Computed values

Within PBEsol, Ti2Rh3GeSb3 (space group P3m1) is found to have a magnetic moment of 0.00 μB/formula unit.

Within r2SCAN, K2O (space group P-62m) is found to have a magnetic moment of 0.00 μB/formula unit.

Within LDA, CoNiRu2 (space group P4/mmm) (remark: doubtful; another spin order may be lower) is found to have a total magnetic moment of 0.89 μB/formula unit.

LiSn2Te3 (space group Immm) was studied in r²SCAN+rVV10, where its total magnetic moment equals 0.00 μB per formula unit.

In2PdRh2S2 (space group C2/m) was studied in HSE06, where its total magnetic moment equals 0.00 μB/formula unit.

FeGaMn2 (space group P4/mmm) was studied in LDA (VWN) (remark: other calculations of this phase find no net moment), where its magnetic moment per formula unit equals 5.40 μB.

Within r2SCAN, Fe2CoSn3 (space group Cmmm) is found to have a total magnetic moment of 6.65 μB/formula unit.

Within r2SCAN, Ac8Pd21Rh3 (space group P4/mmm) (remark: the magnetic order is undecided) is found to have a magnetic moment of 1.73 μB/formula unit.

Within r2SCAN, CsF6KZr (space group F-43m) is found to have a net magnetic moment of 0.00 μB per formula unit.

Within LDA, O3RuSr (space group P4/mbm) (remark: another spin order may be lower) is found to have a magnetic moment of 1.45 μB/formula unit.

Within r2SCAN, Ba3Sr4O7 (space group Immm) is found to have a magnetic moment per formula unit of 0.00 μB.

Ni3PrSb2 (space group C2/m) was studied in r2SCAN (remark: 4f moments left out; the magnetic order is undecided), where its net magnetic moment equals 0.19 μB per formula unit.